DFT results

Calculations on Sc3FeRh4 (P4/mmm) with r²SCAN + spin-orbit coupling yield a μ_orb of Fe (spins ∥ c) of 0.060 μB.
With r²SCAN + spin-orbit coupling, we obtain for MnPtCuZn (#216) a μ_orb of Cu (spins ∥ [1 −1 1]) of 0.004 μB, a μ_orb of Pt (spins ∥ [110]) of 0.019 μB and a μ_orb of Cu (spins ∥ [110]) of 0.002 μB.
With r²SCAN + spin-orbit coupling, we obtain for SrVF4 (#15) an orbital magnetic moment of vanadium with spins along the b axis of -0.029 μB.
Calculations on Sc3HfCo8 (#160) with r²SCAN + spin-orbit coupling yield a μ_orb of Hf (spins ∥ c) of -0.021 μB.
Calculations on Sr2VMoO6 (#139) with r²SCAN + spin-orbit coupling yield a μ_orb of V (spins ∥ c) of -0.035 μB and a local orbital moment on V for spin quantisation along the a axis of -0.018 μB.
With r²SCAN + spin-orbit coupling, we obtain for Hf2CrAl (P4/mmm) a μ_orb of Cr (spins ∥ c) of -0.026 μB and a local orbital moment on Cr for spin quantisation along the a axis of -0.050 μB.
With r²SCAN + spin-orbit coupling, we obtain for La3MnAl3Si2 (#189) a local orbital moment on La for spin quantisation along the a axis of -0.001 μB.
With r²SCAN + spin-orbit coupling, we obtain for chromium germanium telluride (#148) a local orbital moment on Cr for spin quantisation along the a axis of 0.029 μB.
Calculations on CuC4N2H4Cl2 (C2/m) with r²SCAN + spin-orbit coupling yield an orbital magnetic moment of copper with spins along the b axis of 0.017 μB and an orbital moment of Cu with magnetisation in the [0.36 0 1] direction of 0.027 μB.
Calculations on Ru2FeSi (#225) with r²SCAN + spin-orbit coupling yield a local orbital moment on Fe for spin quantisation along the a axis of 0.050 μB.
With r²SCAN + spin-orbit coupling, we obtain for MnCrGeO6 (#102) a μ_orb of Cr (spins ∥ c) of -0.028 μB, a local orbital moment on Mn for spin quantisation along the a axis of -0.016 μB and a local orbital moment on Cr for spin quantisation along the a axis of -0.028 μB.
Calculations on CrFe2B4 (#71) with r²SCAN + spin-orbit coupling yield an orbital magnetic moment of chromium with spins along the b axis of 0.000 μB.
Calculations on Y3MgCo2 (P4/mmm) with r²SCAN + spin-orbit coupling yield a μ_orb of Co (spins ∥ c) of 0.053 μB and a local orbital moment on Co for spin quantisation along the a axis of 0.055 μB.
Calculations on Ti2Mn3Ru (#194) with r²SCAN + spin-orbit coupling yield a local orbital moment on Ti for spin quantisation along the a axis of -0.006 μB and a μ_orb of Ti (spins ∥ c) of -0.006 μB.
With r²SCAN + spin-orbit coupling, we obtain for ScHfFeCo (#99) a μ_orb of Hf (spins ∥ c) of -0.002 μB, a μ_orb of Fe (spins ∥ c) of 0.002 μB, a μ_orb of Co (spins ∥ c) of 0.046 μB, a local orbital moment on Sc for spin quantisation along the a axis of -0.003 μB and a local orbital moment on Hf for spin quantisation along the a axis of -0.003 μB.
Calculations on MgMnRh4Ga2 (#123) with r²SCAN + spin-orbit coupling yield an orbital magnetic moment of rhodium with spins along the b axis of -0.010 μB and a μ_orb of Rh (spins ∥ c) of -0.004 μB.
Calculations on Ti2TaCo3 (#123) with r²SCAN + spin-orbit coupling yield a μ_orb of Ti (spins ∥ c) of -0.006 μB.
With r²SCAN + spin-orbit coupling, we obtain for Hf2Co2Sn (#127) a μ_orb of Co (spins ∥ c) of 0.062 μB and a local orbital moment on Co for spin quantisation along the a axis of 0.076 μB.
Calculations on Rb2VCl4F (#123) with r²SCAN + spin-orbit coupling yield a μ_orb of V (spins ∥ c) of -0.034 μB.
With r²SCAN + spin-orbit coupling, we obtain for KRuF6 (R-3m) a μ_orb of F (spins ∥ c) of 0.004 μB and a local orbital moment on F for spin quantisation along the a axis of 0.004 μB.
Calculations on VMoCo6 (#123) with r²SCAN + spin-orbit coupling yield a μ_orb of V (spins ∥ c) of -0.009 μB and a local orbital moment on V for spin quantisation along the a axis of -0.010 μB.
Calculations on VMnB4 (#191) with r²SCAN + spin-orbit coupling yield a μ_orb of V (spins ∥ c) of -0.006 μB and a local orbital moment on V for spin quantisation along the a axis of -0.002 μB.
Calculations on FeCoPt2 (P4/mmm) with r²SCAN + spin-orbit coupling yield a μ_orb of Co (spins ∥ c) of 0.081 μB.
With r²SCAN + spin-orbit coupling, we obtain for Ti2FeAu (#123) a μ_orb of Ti (spins ∥ c) of -0.001 μB and a local orbital moment on Ti for spin quantisation along the a axis of -0.008 μB.